{"compound": "HgCd3Se4", "space_group": "P-43m", "method": "an optimally tuned hybrid (PBE-based)", "optimally tuned αSR [%]": 31.5, "WF spread Ω for the orbital used to tune the hybrid [Å²]": 3.15}
{"compound": "tetragonal ZnIn2SnP4", "space_group": "I-42m, #121", "method": "an optimally tuned hybrid (PBE-based)", "optimally tuned αSR [%]": 21.8, "WF spread Ω for the orbital used to tune the hybrid [Å²]": 3.44}
{"compound": "orthorhombic Y2TiO5", "space_group": "Pnma", "method": "an optimally tuned hybrid (PBE-based)", "optimally tuned αSR [%]": 27.3, "WF spread Ω for the orbital used to tune the hybrid [Å²]": 1.22}
{"compound": "tetragonal InAsS4", "space_group": "I-4, #82", "method": "an optimally tuned hybrid (PBE-based)", "optimally tuned αSR [%]": 27.0, "WF spread Ω for the orbital used to tune the hybrid [Å²]": 2.03}
{"compound": "Rb2Si4O9", "space_group": "P-1", "method": "an optimally tuned hybrid (PBE-based)", "optimally tuned αSR [%]": 36.7, "WF spread Ω for the orbital used to tune the hybrid [Å²]": 2.12}
{"compound": "tetragonal BaAu2O2", "space_group": "I41/amd, #141", "method": "an optimally tuned hybrid (PBE-based)", "optimally tuned αSR [%]": 31.6, "WF spread Ω for the orbital used to tune the hybrid [Å²]": 1.18}